crystal & case & theory & remark & result \\
\hline
amorphous aluminum-nitrogen-oxygen (42.9 at.% Al, 14.3 at.% N and 42.9 at.% O) & europium-for-aluminum substitution (Eu_Al), mean over sites, Fermi level at the valence band's top, against distorted bcc Eu and fcc Al & r²SCAN & the same calculation in HSE06 failed its lab check in oxides; a learned potential made the glass & formation energy for q = +1 1.65 eV; formation energy for q = 0 1.95 eV; formation energy for q = -1 4.20 eV \\
amorphous lanthanum-silicon-oxygen (18.2 at.% La, 18.2 at.% Si and 63.6 at.% O) & chlorine-for-oxygen substitution (Cl_O), site-averaged, EF at the VBM, chemical potentials referenced to molecular Cl2 and O2 & r²SCAN & the same calculation in HSE06 failed its lab check; a learned potential made the glass & formation energy for q = +1 -0.28 eV; formation energy for q = 0 3.87 eV; formation energy for q = -1 7.22 eV \\
amorphous zirconium-oxygen (33.3 at.% Zr and 66.7 at.% O) & hydrogen interstitial defect (H_i), averaged over sites, EF = E_VBM, relative to H2 molecules & HSE & this method failed its lab check; a learned potential made the glass & formation energy for q = +1 -3.36 eV; formation energy for q = -1 4.39 eV \\
amorphous TiO2 & F on O's site, mean over sites, Fermi level at the valence band's top, against F2 molecules and O2 molecules & r²SCAN & the same calculation in HSE06 failed its lab check; a learned potential made the glass & formation energy for q = +1 -3.23 eV; formation energy for q = 0 -0.36 eV; formation energy for q = -1 2.53 eV \\
amorphous silicon-nitrogen-oxygen (40 at.% Si, 40 at.% N and 20 at.% O) & boron-for-silicon substitution (B_Si), site-averaged, EF at the VBM, referenced to α-rhombohedral B and elemental Si & r²SCAN & the same calculation in HSE06 failed its lab check in oxides; a learned potential made the glass & formation energy for q = 0 2.43 eV; formation energy for q = -1 2.97 eV \\
amorphous aluminum-oxygen (40 at.% Al and 60 at.% O) & aluminum monovacancy (V_Al), mean value across sites, Fermi level pinned to the valence band edge, Al reservoir: fcc metal & r²SCAN & the same calculation in HSE06 failed its lab check; a learned potential made the glass & formation energy for q = -1 12.28 eV; formation energy for q = -2 13.43 eV; formation energy for q = -3 14.97 eV \\
amorphous lanthanum-aluminum-oxygen (20 at.% La, 20 at.% Al and 60 at.% O) & carbon interstitial defect (C_i), site average, EF − EV = 0, C reference: graphite & r²SCAN & the same calculation in HSE06 failed its lab check; a learned potential made the glass & formation energy for q = +4 -4.61 eV; formation energy for q = +3 -2.21 eV; formation energy for q = +2 -1.18 eV; formation energy for q = +1 1.53 eV; formation energy for q = 0 4.37 eV; formation energy for q = -1 7.01 eV \\
amorphous yttrium-oxygen (40 at.% Y and 60 at.% O) & tungsten-for-yttrium substitution (W_Y), averaged over sites, EF = E_VBM, chemical potentials from bcc W and hcp Y & r²SCAN & the same calculation in HSE06 failed its lab check; a learned potential made the glass & formation energy for q = +3 -1.01 eV; formation energy for q = +2 1.11 eV; formation energy for q = +1 3.75 eV; formation energy for q = 0 6.64 eV; formation energy for q = -1 10.13 eV \\
amorphous scandium-oxygen (40 at.% Sc and 60 at.% O) & fluorine interstitial defect (F_i), averaged over sites, EF = E_VBM, relative to F2 molecules & r²SCAN & the same calculation in HSE06 failed its lab check; a learned potential made the glass & formation energy for q = 0 -1.67 eV; formation energy for q = -1 -1.39 eV \\
amorphous Ga2O3 & F on O's site, mean over sites, Fermi level at the valence band's top, against F2 molecules and O2 molecules & r²SCAN & the same calculation in HSE06 failed its lab check; a learned potential made the glass; only 2 of 6 sites gave a value & formation energy for q = 0 1.22 eV \\